{"formula": "gamma′-Ni3Al", "sg": "Pm-3m", "xc": "DFT-r2SCAN", "total magnetic moment per formula unit [μ_B]": 0.90}
{"formula": "tetragonal NaAgTe6", "sg": "P4/mmm", "xc": "r2SCAN+rVV10", "magnetic moment [μB/formula unit]": 0.00}
{"formula": "triclinic RuMo2Se4", "sg": "P-1", "xc": "r2SCAN+rVV10", "magnetic moment per formula unit [μB]": 0.00}
{"formula": "rhombohedral Cr3Co4Zn", "sg": "R-3m", "xc": "rev-vdW-DF2", "remark": "another spin order may be lower", "magnetic moment [μB per formula unit]": 8.03}